According to DFT-LDA, Mg₃SeTe₂ (I4̄m2, #119) has a directionally averaged hole effective mass (harmonic mean) of 0.452 m_e, a GH of 13.51 GPa, a polycrystalline Young's modulus (Hill) of 36.75 GPa, an elastic constant C11 of 67.77 GPa and an elastic constant C12 of 28.07 GPa.
At the r2SCAN+rVV10 level, Cs₂NpO₂Cl₄ (C2/m, #12) shows a net magnetization of 0.11 Bohr magnetons per atom.